{"formula": "As1 Hf2 S2", "sg": "R-3m", "xc": "r²SCAN+rVV10", "bare conduction-electron plasma energy Ep [eV]": 3.51, "minimum unscreened plasma energy over polarizations [eV]": 0.81, "ħω of the lowest plasmon [eV]": 7.86, "interband threshold energy Eib [eV]": 0.75, "solar absorptivity of the opaque material [%]": 60, "fraction of daylight transmitted by a 10-nm-thick film [%]": 59}
{"formula": "calcium copper rhodium nitride Ca₂CuRhN₂", "sg": "Pmmm", "xc": "r²SCAN", "bare conduction-electron plasma energy Ep [eV]": 4.05, "minimum unscreened plasma energy over polarizations [eV]": 0.61, "ħω of the lowest plasmon [eV]": 11.95, "solar absorptivity of the opaque material [%]": 55, "width of the photon-energy range with hyperbolic dispersion [eV]": 1.78}
{"formula": "Cu2ZrGe", "sg": "Cmcm", "xc": "r²SCAN", "bare conduction-electron plasma energy Ep [eV]": 3.33, "minimum unscreened plasma energy over polarizations [eV]": 2.89, "ħω of the lowest plasmon [eV]": 16.44, "solar absorptivity of the opaque material [%]": 46, "fraction of daylight transmitted by a 10-nm-thick film [%]": 20, "width of the photon-energy range with hyperbolic dispersion [eV]": 0.00}
{"formula": "ScGaSi", "sg": "Cmcm", "xc": "r²SCAN", "bare conduction-electron plasma energy Ep [eV]": 5.52, "minimum unscreened plasma energy over polarizations [eV]": 4.06, "ħω of the lowest plasmon [eV]": 15.91, "solar absorptivity of the opaque material [%]": 36, "fraction of daylight transmitted by a 10-nm-thick film [%]": 20, "width of the photon-energy range with hyperbolic dispersion [eV]": 0.00}
{"formula": "Sc-Ni-Ir-Al compound Sc₂NiIrAl₄", "sg": "Amm2", "xc": "r²SCAN", "bare conduction-electron plasma energy Ep [eV]": 3.97, "minimum unscreened plasma energy over polarizations [eV]": 3.20, "ħω of the lowest plasmon [eV]": 16.73, "LSPR quality factor −ε′/ε″ (λ = 633 nm)": 0.09, "solar absorptivity of the opaque material [%]": 43, "fraction of daylight transmitted by a 10-nm-thick film [%]": 27}
{"formula": "Ca-Pd compound Ca₃Pd₄", "sg": "R-3", "xc": "r²SCAN", "bare conduction-electron plasma energy Ep [eV]": 3.66, "minimum unscreened plasma energy over polarizations [eV]": 3.55, "ħω of the lowest plasmon [eV]": 9.62, "LSPR quality factor −ε′/ε″ (λ = 633 nm)": 0.50, "solar absorptivity of the opaque material [%]": 42, "fraction of daylight transmitted by a 10-nm-thick film [%]": 46}
{"formula": "Sr-Ca-Pd-In compound Sr₂CaPd₄In₃", "sg": "P-4m2", "xc": "r²SCAN", "bare conduction-electron plasma energy Ep [eV]": 4.24, "minimum unscreened plasma energy over polarizations [eV]": 3.92, "ħω of the lowest plasmon [eV]": 10.17, "LSPR quality factor −ε′/ε″ (λ = 633 nm)": 0.86, "solar absorptivity of the opaque material [%]": 35, "fraction of daylight transmitted by a 10-nm-thick film [%]": 46}
{"formula": "ruthenium rhodium copper silicide RuRhCuSi", "sg": "F-43m", "xc": "r²SCAN", "bare conduction-electron plasma energy Ep [eV]": 5.72, "ħω of the lowest plasmon [eV]": 20.26, "LSPR quality factor −ε′/ε″ (λ = 633 nm)": 0.10, "solar absorptivity of the opaque material [%]": 39, "fraction of daylight transmitted by a 10-nm-thick film [%]": 29, "mean imaginary part of the interband dielectric function from 800 to 2500 nm": 31}
{"formula": "KPd2Sb2", "sg": "C2/m", "xc": "r²SCAN+rVV10", "bare conduction-electron plasma energy Ep [eV]": 4.18, "minimum unscreened plasma energy over polarizations [eV]": 3.99, "ħω of the lowest plasmon [eV]": 12.81, "LSPR quality factor −ε′/ε″ (λ = 633 nm)": 0.10, "solar absorptivity of the opaque material [%]": 47, "fraction of daylight transmitted by a 10-nm-thick film [%]": 35}
{"formula": "scandium ruthenium iridium boride ScRuIr₂B", "sg": "P4/mmm", "xc": "r²SCAN", "bare conduction-electron plasma energy Ep [eV]": 4.10, "minimum unscreened plasma energy over polarizations [eV]": 3.78, "ħω of the lowest plasmon [eV]": 11.48, "solar absorptivity of the opaque material [%]": 51, "fraction of daylight transmitted by a 10-nm-thick film [%]": 21, "width of the photon-energy range with hyperbolic dispersion [eV]": 0.00}
{"formula": "Sc12MoC7", "sg": "R-3", "xc": "r²SCAN", "bare conduction-electron plasma energy Ep [eV]": 1.70, "minimum unscreened plasma energy over polarizations [eV]": 1.64, "ħω of the lowest plasmon [eV]": 13.41, "solar absorptivity of the opaque material [%]": 55, "fraction of daylight transmitted by a 10-nm-thick film [%]": 38, "width of the photon-energy range with hyperbolic dispersion [eV]": 0.00}
{"formula": "Ca-Ni-Sn compound Ca₂Ni₂Sn₃", "sg": "C2/m", "xc": "r²SCAN", "bare conduction-electron plasma energy Ep [eV]": 4.15, "minimum unscreened plasma energy over polarizations [eV]": 3.78, "ħω of the lowest plasmon [eV]": 13.21, "solar absorptivity of the opaque material [%]": 45, "fraction of daylight transmitted by a 10-nm-thick film [%]": 28, "width of the photon-energy range with hyperbolic dispersion [eV]": 0.00}
{"formula": "WNiRh2", "sg": "Pmmn", "xc": "r²SCAN", "bare conduction-electron plasma energy Ep [eV]": 3.55, "minimum unscreened plasma energy over polarizations [eV]": 2.95, "ħω of the lowest plasmon [eV]": 10.18, "solar absorptivity of the opaque material [%]": 37, "fraction of daylight transmitted by a 10-nm-thick film [%]": 10, "width of the photon-energy range with hyperbolic dispersion [eV]": 0.00}
{"formula": "Sr3Pd6As4P2", "sg": "Immm", "xc": "r²SCAN", "bare conduction-electron plasma energy Ep [eV]": 3.86, "minimum unscreened plasma energy over polarizations [eV]": 2.37, "ħω of the lowest plasmon [eV]": 13.67, "LSPR quality factor −ε′/ε″ (λ = 633 nm)": 0.01, "solar absorptivity of the opaque material [%]": 49, "fraction of daylight transmitted by a 10-nm-thick film [%]": 42}
{"formula": "scandium titanium phosphide Sc₃TiP₄", "sg": "Cmmm", "xc": "r²SCAN", "bare conduction-electron plasma energy Ep [eV]": 3.91, "minimum unscreened plasma energy over polarizations [eV]": 3.75, "ħω of the lowest plasmon [eV]": 18.19, "solar absorptivity of the opaque material [%]": 56, "fraction of daylight transmitted by a 10-nm-thick film [%]": 30, "width of the photon-energy range with hyperbolic dispersion [eV]": 0.00}
{"formula": "Ca-Rh-Bi compound CaRh₆Bi₄", "sg": "P-6m2", "xc": "r²SCAN", "bare conduction-electron plasma energy Ep [eV]": 2.85, "minimum unscreened plasma energy over polarizations [eV]": 2.73, "ħω of the lowest plasmon [eV]": 15.89, "solar absorptivity of the opaque material [%]": 46, "fraction of daylight transmitted by a 10-nm-thick film [%]": 22, "width of the photon-energy range with hyperbolic dispersion [eV]": 0.00}